First-principles data

- tetragonal Fe-Rh-Pd compound FeRhPd (space group P4/nmm): LDA (VWN) (remark: another spin order may be lower) total spin moment 2.97 μB/formula unit
- trigonal Co-Cu-In compound CoCu2In2 (space group P3m1): optPBE-vdW (remark: another spin order may be lower) total spin moment 0.72 μB/formula unit
- rhombohedral indium telluride In3Te4 (space group R-3m): rev-vdW-DF2 total spin moment 0.00 μB/formula unit
- rhombohedral lithium calcium hydride LiCaH3 (space group R-3c): DFT (r2SCAN) total spin moment 0.00 μB/formula unit
- BaZnSbF (space group P4/nmm): r2SCAN+rVV10 total spin moment 0.00 μB/formula unit
- monoclinic HgBF4 (space group C2/m): hybrid DFT (HSE06) total spin moment 0.00 μB/formula unit
- Mg2CdCl6 (space group C2/m): HSE06+D3 total spin moment 0.00 μB/formula unit
- orthorhombic CrOCl2 (space group Immm): r2SCAN+U+rVV10 (remark: the magnetic order is undecided) total spin moment 2.0 μB/formula unit
- tetragonal Nb4CuGeH2 (space group I422): DFT-PBEsol total spin moment 0.00 μB/formula unit
- trigonal calcium metaniobate (space group P-3): r2SCAN+U total spin moment 0.00 μB/formula unit
- orthorhombic chromium titanium tantalum carbide CrTi2TaC4 (space group Cmmm): DFT-PBE total spin moment 0.00 μB/formula unit
- Nb2Mo3Co2Si (space group Ibam): DFT-PBE total spin moment 0.00 μB/formula unit